Simulation summary

sodium magnesium rhodium hydride (NaMg2RhH8) in P-3m1; DFT-r2SCAN; unit-cell volume (12 atoms) 124.2 Å³; volume per atom 10.35 Å³
calcium platinum phosphide (Ca2Pt8P) in Amm2; DFT-r2SCAN; volume of the unit cell (22 atoms) 396.0 Å³
hafnium platinum sulfide (HfPtS4) in P2/m; PET-MAD-S 1.6+D3(BJ) (machine-learned potential); unit cell volume (6 atoms) 123.1 Å³; volume per atom 20.52 Å³
Bi3NiO6 in P-1; r²SCAN+U+rVV10; volume of the unit cell (60 atoms) 885.0 Å³; volume per atom 14.75 Å³
HfZrSiGeO8 in I-4m2; MACE-MPA-0 (machine-learned potential); unit cell volume 278.9 Å³; number of formula units Z 2
RbMg4Sb3 in R-3m; vdW-DF-C09; volume of the conventional unit cell (hexagonal axes, 24 atoms) 745.1 Å³
hcp Ag; DFT-PBE; unit-cell volume 35.69 Å³; number of atoms in the cell 2
zinc vanadium nitride (ZnVN2) in Pna21; r²SCANh; unit-cell volume 183.8 Å³; number of atoms in the cell 16
calcium copper selenide (Ca2CuSe3) in Pnma; DFT-r2SCAN; unit-cell volume 571.4 Å³; number of atoms in the cell 24; volume per atom 23.81 Å³
SrCaCd2 intermetallic in Fm-3m; revPBE; cell volume V 519.6 Å³; number of formula units Z 4
Zn5Se4Te in I-4m2; PET-OMat-S (machine-learned potential); conventional cell volume 495.5 Å³; number of formula units Z 2; volume per atom 24.77 Å³
BeNi intermetallic in Pm-3m; PET-MAD-S 1.6 (machine-learned potential); unit cell volume 17.27 Å³; number of atoms in the cell 2; volume per atom 8.635 Å³
Ag6ZnSn intermetallic in Pmm2; DFT-r2SCAN; unit-cell volume 141.4 Å³; number of atoms in the cell 8; volume per atom 17.68 Å³
Heusler TiCo2Ge; DFT-r2SCAN; unit cell volume 195.5 Å³; number of atoms in the cell 16
Sm2Mn3Sb4S12 in C2/m; rVV10; cell volume V 943.3 Å³; number of formula units Z 2
AlVO4 in R32; r²SCAN+rVV10; conventional cell volume (hexagonal axes) 683.6 Å³; number of formula units Z 6
Mg6CuZn intermetallic in I4/mmm; LAK; cell volume 311.4 Å³; number of formula units Z 2; volume per atom 19.46 Å³
Zr2BN in Cmcm; DFT-r2SCAN; unit cell volume (Z = 4) 206.1 Å³
strontium titanium oxide (SrTiO3) in R3m; rigid-ion Morse (force field) (remark: doubtful); unit-cell volume (hexagonal axes) 181.1 Å³; number of formula units Z 3; volume per atom 12.07 Å³
RhCo4 intermetallic in R-3m; PET-OMat-S (machine-learned potential); conventional cell volume (hexagonal axes, 15 atoms) 175.7 Å³; volume per atom 11.71 Å³
tungsten cobalt nickel silicide (W2CoNi2Si4) in P3m1; PET-OMat-S (machine-learned potential); conventional cell volume 127.5 Å³; number of formula units Z 1; volume per atom 14.17 Å³
Sc3PdPt2Ga3 intermetallic in P-62m; DFT-r2SCAN; cell volume V 154.4 Å³; number of atoms in the cell 9
thallium lead neptunium sulfide (Tl2PbNp3S8) in R3m; r²SCAN+rVV10; unit cell volume (hexagonal axes) 1277 Å³; number of formula units Z 3
TaNb3AsP3 in Cm; DFT-PBEsol; volume of the unit cell 254.8 Å³; number of formula units Z 2